Computed values

With r²SCAN+rVV10, we obtain for AgSbS2 (Pnma) a unit cell volume (Z = 4) of 400.6 Å³.
Calculations on tetragonal PtS with rev-vdW-DF2 yield a unit cell volume of 75.12 Å³ and a number of formula units Z of 2.
With LAK, we obtain for SrHF (F-43m) a unit cell volume (12 atoms) of 198.8 Å³ and a volume per atom of 16.57 Å³.
With CHGNet 0.3.0 (machine-learned potential), we obtain for ZnF2 (Pbcn) a unit cell volume (12 atoms) of 144.5 Å³.
Calculations on Ca8NiAg2 (C2/m) with r²SCAN yield a unit cell volume of 738.8 Å³ and a number of formula units Z of 2.
Calculations on PbGeSi (P-3m1) with HSE06 yield a unit cell volume (6 atoms) of 158.9 Å³.
With r²SCAN, we obtain for ZrTi2GeO8 (Cmmm) a unit cell volume (24 atoms) of 258.3 Å³ and a volume per atom of 10.76 Å³.
With MS1, we obtain for La2AsTe (P4/mmm) a unit cell volume (4 atoms) of 126.4 Å³.
With PBE+D3(BJ), we obtain for CeZrO2S2 (R3m) a unit cell volume (hexagonal axes, Z = 3) of 325.8 Å³.
Calculations on CsTaS3 (Cmc21) with r²SCAN+rVV10 yield a unit cell volume (Z = 4) of 557.4 Å³ and a volume per atom of 27.87 Å³.
With PET-MAD-S 1.6 (machine-learned potential), we obtain for CaAl2Se4 (I422) a unit cell volume of 354.8 Å³, a number of formula units Z of 2 and a volume per atom of 25.34 Å³.
Calculations on HfCl2I2 (P2/c) with r²SCAN+D3(BJ) yield a unit cell volume of 350.9 Å³ and a number of formula units Z of 2.
Calculations on Na3VO3Se (R3c) with r²SCAN yield a unit cell volume (hexagonal axes) of 796.3 Å³ and a number of atoms in the cell of 48.
With r²SCAN, we obtain for Ru3RhCo5 (Fmm2) a unit cell volume (Z = 4) of 443.3 Å³ and a volume per atom of 12.31 Å³.
Calculations on zinc-blende GaP (F-43m) with PBE+D3(BJ) yield a unit cell volume (8 atoms) of 165.2 Å³.
With r²SCAN, we obtain for baddeleyite-type ScOF a unit cell volume (Z = 4) of 137.0 Å³.
Calculations on W3Mn (Cmmm) with r²SCAN yield a unit cell volume of 121.1 Å³ and a number of atoms in the cell of 8.
Calculations on ZrTi2N3 (Immm) with PBE yield a unit cell volume (Z = 2) of 126.1 Å³.
With PET-OMAD-S (machine-learned potential), we obtain for Sc2TiGeO7 (Cm) a unit cell volume of 279.3 Å³ and a number of atoms in the cell of 22.
Calculations on CdZrF6 (P-31c) with PBEsol yield a unit cell volume of 263.8 Å³ and a number of atoms in the cell of 16.
Calculations on CoPt6Mn5 (Cmmm) with PBEsol yield a unit cell volume of 334.8 Å³ and a number of formula units Z of 2.
With r²SCAN+SOC, we obtain for HfCuIn (P63mc) a unit cell volume (6 atoms) of 111.2 Å³ and a volume per atom of 18.53 Å³.
Calculations on Ca(OH)2 (R-3m) with r²SCAN+rVV10 yield a unit cell volume (hexagonal axes) of 168.3 Å³, a number of formula units Z of 3 and a volume per atom of 11.22 Å³.
Calculations on Ba2AuBi6 (Fm-3m) with r²SCAN yield a unit cell volume of 1228 Å³ and a number of formula units Z of 4.
Calculations on In6AsP2Sb3 (C2/m) with HSE06 yield a unit cell volume of 590.0 Å³, a number of formula units Z of 2 and a volume per atom of 24.58 Å³.
Calculations on W3MoSi2C6 (P3m1) with LDA yield a unit cell volume of 138.7 Å³, a number of formula units Z of 1 and a volume per atom of 11.56 Å³.
With PBE+D3(BJ), we obtain for CdZnH2F2 (Cmmm) a unit cell volume of 142.6 Å³ and a number of atoms in the cell of 12.
Calculations on TlLuTe2 (R-3m) with r²SCAN+rVV10 yield a unit cell volume (hexagonal axes, 12 atoms) of 457.0 Å³.
With PBE, we obtain for Cs2KScH6 (Fm-3m) a unit cell volume (40 atoms) of 826.2 Å³.
Calculations on NaIn2AlF6 (Fm-3m) with r²SCAN yield a unit cell volume (40 atoms) of 571.6 Å³ and a volume per atom of 14.29 Å³.
With r²SCAN+rVV10, we obtain for YTe (P-6m2) a unit cell volume of 58.58 Å³ and a number of atoms in the cell of 2.
Calculations on TiPtSi (F-43m) with r²SCAN yield a unit cell volume of 202.0 Å³ and a number of atoms in the cell of 12.